Calculated properties

At the DFT-PBEsol level, spinel MnV₂O₄ (remark: not the ground state) shows a unit cell volume of 592.8 Å³, a number of formula units Z of 8 and a volume per atom of 10.59 Å³.
According to DFT-PBEsol, tetragonal HfW₃N₂ (P4mm) has a cell volume V of 74.33 Å³, a number of atoms in the cell of 6 and a volume per atom of 12.39 Å³.
According to SevenNet-l3i5 (machine-learned potential), monoclinic Lu₃S₄ (C2/m) has a volume of the unit cell of 320.1 Å³, a number of formula units Z of 2 and a volume per atom of 22.86 Å³.
At the r2SCAN+rVV10 level, orthorhombic Cs₃BN₂ (Immm) shows a volume of the unit cell of 298.3 Å³ and a number of formula units Z of 2.
According to DFT (r2SCAN), rhombohedral Ca₃Lu₄O₉ (R3) has a cell volume V (hexagonal axes, Z = 3) of 690.2 Å³.
According to revPBE, monoclinic BiVO₂(SeO₃)₂ (P2₁/c) (remark: it relaxed far from the starting structure) has a volume of the conventional unit cell (Z = 8) of 1912 Å³.
According to DFT-PBEsol, GdZnAlGe2 (P3m1) has a unit cell volume (5 atoms) of 101.2 Å³.
According to DFT (r2SCAN), orthorhombic NaMg₃CdP₃ (Pmm2) has a volume of the unit cell (Z = 1) of 183.0 Å³.
At the DFT (LDA) level, trigonal YCu₃P₂ (P3̄m1) shows a conventional cell volume (6 atoms) of 84.57 Å³.
According to DFT-PBEsol, Lu2Si2O7 (C2/m) has a unit-cell volume of 275.0 Å³ and a number of formula units Z of 2.
At the r2SCAN+rVV10 level, tetragonal Mg₄Ag₃Al (P4/mmm) shows a unit cell volume (8 atoms) of 144.3 Å³.
According to hybrid DFT (HSE06), alpha-Y₂TiO₅ has a volume of the conventional unit cell of 426.2 Å³ and a number of atoms in the cell of 32.